Task: estimate the DFT (LDA) result for a Cd_Si center in alpha-cristobalite silicon(IV) oxide (substituted fraction x = 1/8).
Answer: total spin moment per cell 2 μ_B and max. atomic spin moment m_s 0.352 μ_B